{"compound": "Ga2PSb", "space_group": "P3m1", "method": "PET-OMat-S (machine-learned potential)", "unit-cell volume [Å³]": 101.4, "number of atoms in the cell": 4, "volume per atom [Å³]": 25.36}